First-principles data

| crystal | space group | theory | volume of the unit cell [Å³] | number of atoms in the cell |
|---|---|---|---|---|
| ordered Mg0.2Hg0.8Se0.1S0.7Te0.2 | C2, no. 5 | r2SCAN | 1096 | 40 |
| vacancy-ordered double perovskite Cs2PbCl6 | - | PBE | 1270 | 36 |